DFT results

Within PBEsol, the hafnium zirconium carbide HfZr₄C₄ in I4/m is found to have a volume of the unit cell of 253.5 Å³ and a number of atoms in the cell of 18.
diamond-cubic Ge in Fd-3m was studied in r2SCAN, where its volume of the unit cell (8 atoms) equals 183.1 Å³ and its volume per atom equals 22.88 Å³.
Li₂O₆PTa in R3̄ was studied in r2SCAN, where its volume of the unit cell (hexagonal axes) equals 266.0 Å³ and its number of formula units Z equals 3.
the beryllium cadmium zinc selenide Be₂CdZn₂Se₅ in I4̄m2 was studied in PET-OMat-S (machine-learned potential), where its volume of the unit cell (20 atoms) equals 441.5 Å³.